Computed values

Formula, Symmetry, System, Theory, Result
monoclinic SnSiO₃, "P2/c, monoclinic", Al_Sn, the study of a defect in HSE06 (with r2SCAN's lattice and size correction), HSE06 donor charge transition level below the conduction band minimum 1.03 eV; defect acceptor charge transition level (CTL) relative to E_V from the HSE06 hybrid functional 2.43 eV; HSE06-calculated depth ΔE of the deepest defect level from the closer of E_c and E_v 1.03 eV
tetragonal Ga₂MgSiN₄, "I-42m, tetragonal", Nᵢ, the study of a defect in HSE06 (with r2SCAN's lattice and size correction), HSE06 donor charge transition level below the conduction band minimum 2.36 eV; defect acceptor charge transition level (CTL) relative to E_V from the HSE06 hybrid functional 3.03 eV; HSE06-calculated depth ΔE of the deepest defect level from the closer of E_c and E_v 1.83 eV
rhombohedral Mg₄Se₃S, "R3m, rhombohedral", Ti_Mg, the study of a defect in HSE06 (with r2SCAN+rVV10's lattice and size correction), HSE06 donor charge transition level below the conduction band minimum 1.73 eV; HSE06-calculated depth ΔE of the deepest defect level from the closer of E_c and E_v 1.73 eV
C-type La₂O₃, -, Ru_La, the study of a defect in HSE06 (with r2SCAN's lattice and size correction), HSE06 donor charge transition level below the conduction band minimum 2.92 eV; defect acceptor charge transition level (CTL) relative to E_V from the HSE06 hybrid functional 3.45 eV; HSE06-calculated depth ΔE of the deepest defect level from the closer of E_c and E_v 2.02 eV